DFT results

bixbyite yttrium oxide, Hf substituting for Y neighboring Hf substituting for Y (Hf_Y–Hf_Y) by hybrid DFT (HSE06) (remark: shallow levels aren't counted) -> highest charge state in which the defect is stable 2 e, lowest stable q -1 e
BiInSe2 [R3m], electrons by HSE06 + spin-orbit coupling -> maximum S²σ/τ at 300 K for abs(S) ≥ 100 μV/K 3.2 ×10¹⁰ W/(m K² s), maximum S²σ/τ at 600 K for abs(S) ≥ 100 μV/K 28 ×10¹⁰ W/(m K² s)
cubic thallium tantalum selenide [I-43m], positive charge carriers (holes) by HSE06 + spin-orbit coupling -> S (300 K, doping 1e+18 cm⁻³) 657 μV K⁻¹, S (300 K, doping 1e+19 cm⁻³) 459 μV K⁻¹, S (300 K, doping 1e+20 cm⁻³) 264 μV K⁻¹, S (300 K, doping 1e+21 cm⁻³) 95 μV K⁻¹
C8H4N2S2 [P21/c] by r2SCAN+rVV10 shifted to the HSE06 gap -> refractive index n (λ → ∞) 2.04, ion-clamped dielectric constant 4.15, refractive index n (λ = 589 nm) 2.14, Δn (long-wavelength limit) 0.613, birefringence at 589 nm 0.722, V_d 13
In3AsSe3 [Pmn21], at 600 K by r2SCAN+rVV10 -> κ-weighted median phonon group velocity for transport along the most conductive direction 1.2 km s⁻¹, median τ_ph (heat carriers, highest-κ direction) 5.0 ps
BiSeO [I4/mmm], +2% uniaxial strain along [001], other dimensions held by hybrid DFT (HSE06) -> calculated band gap 1.18 eV
CsNaCoBr4 [P21/m] by hybrid DFT (HSE06) -> calculated band gap 4.20 eV
tetragonal intermetallic Ti2MnAu [P4/mmm] by DFT (r2SCAN) -> C11 185 GPa, C12 67.0 GPa, C13 101 GPa, C33 141 GPa, C44 93.7 GPa, C66 36.2 GPa
hexagonal intermetallic Y3Pt5 [P-62m] by DFT (r2SCAN) -> modulus of elasticity in shear 39 GPa, elastic modulus (E) 106 GPa
tetragonal silver copper indium sulfide (Ag2CuInS4) [I-4] by DFT (r2SCAN) -> mean Ag on-site force constant 65 N/m, mean Cu on-site force constant 99 N/m, mean In on-site force constant 138 N/m, mean S on-site force constant 121 N/m
tetragonal beryllium zinc telluride (Be4ZnTe5) [I-4m2] by DFT (PBEsol) -> transverse elastic wave velocity in the polycrystal 2.614 km s⁻¹, θ_D from elastic constants 302.5 K
monoclinic scandium palladium germanide (Sc3Pd2Ge4) [C2/m], As substituting for Ge (As_Ge) (9-fold site), on 1 of 12 sublattice sites by r2SCAN-L -> density of states N(E) averaged over approximately E_F ± 0.4 eV 0.364 states/eV per atom
orthorhombic intermetallic SrLaPd2 [Amm2] by DFT (r2SCAN) -> partial DOS of Sr 4d states at E_F per eV and Sr atom 0.50, partial DOS of La 5d states at E_F per eV and La atom 1.00, partial DOS of La 4f states at E_F per eV and La atom 0.085, partial DOS of Pd 4d states at E_F per eV and Pd atom 0.095
trigonal iron titanium ruthenium oxide (FeTiRuO6) [P-31c] by r2SCAN+U -> number of electrons in occupied 3d states per Fe atom 5.6, occupied Fe 3d band centre relative to the VBM -6.38 eV, number of electrons in occupied 3d states per Ti atom 1.9, occupied Ti 3d band centre relative to the VBM -3.99 eV, number of electrons in occupied 4d states per Ru atom 5.6, occupied Ru 4d band centre relative to the VBM -4.42 eV
rhombohedral lanthanum bismuth iron oxide (LaBiFe2O6) [R3] by r2SCAN+U -> bulk modulus 144 GPa
Ag3BO3 [R-3c] by r2SCAN + spin-orbit coupling (remark: The undoped crystal's own electrons and holes change the coefficient by 10 μV/K or more up to 10¹⁸ per cm³ at 900 K, and the second set's often at heavier doping and lower temperature too. Those values hang on the gap, and on giving electrons and holes the same relaxation time. r2SCAN usually makes a gap too narrow. HSE06 gives these bands a gap of 2.20 eV) -> intrinsic S at 900 K -553 μV K⁻¹
orthorhombic zinc nickel oxide (ZnNi4O5) [Immm], 300 K by r2SCAN+U -> upper cut-off frequency enclosing 50% of the integrated spectral thermal conductivity κ(ω) 65 cm-1, upper cut-off frequency enclosing 90% of the integrated spectral thermal conductivity κ(ω) 217 cm-1
triclinic C11H10BrF3N2O3S [P-1] by r2SCAN+rVV10 -> formation energy from the elements -0.40 eV/atom
rhombohedral magnesium cadmium sulfide (Mg2Cd3S5) [R-3m], (10-10) biaxial strain, ε = +2% by DFT (r2SCAN) (remark: without LO-TO splitting) -> highest-frequency Γ mode without LO–TO splitting 358 cm-1
monoclinic HgCu2GeSe2S2 [C2] by DFT (r2SCAN) -> r2SCAN electron-phonon coupling constant λ at a doping of 0.05 holes per atom 0.141, logarithmic average phonon frequency ω_log at 0.05 holes per atom in r2SCAN 11.2 meV, r2SCAN superconducting transition temperature from anisotropic theory with 0.05 holes per atom 0.0 K, superconducting T_c at 0.05 holes/atom (r2SCAN) 0.0 K
orthorhombic intermetallic MgPd14Au [Amm2] by DFT (r2SCAN) -> plasma frequency ω_p 4.39 eV, rms Fermi velocity ⟨v_F²⟩^(1/2) 3.25 ×10⁵ m/s, electrical resistivity times electron MFP 10.4 ×10⁻¹⁶ Ω m², ω_p,min 3.56 eV, ω_p,max 4.76 eV, product of bulk resistivity and mean free path (ρ_0λ) along the optimal axis 8.89 ×10⁻¹⁶ Ω m²
Fm-3m Ag(110) on I41/amd NbBO4(110) by r2SCAN+rVV10 with HSE06 band edges (remark: this method failed a lab check: a barrier's change between two metals on one substrate) -> n-type barrier height 0.383 eV, p-type barrier height 3.92 eV
Ag2PbNpBr8 [P-1] by r2SCAN+rVV10 -> V/N 31.5 Å³ per atom
tetragonal hafnium thorium bromide (HfThBr8) [I-4m2], lattice fixed to that of HfThCl8 by hybrid DFT (HSE06) -> average nearest-neighbor distance 2.654 angstrom, mean radius of the first coordination shell around the bromine site 2.875 angstrom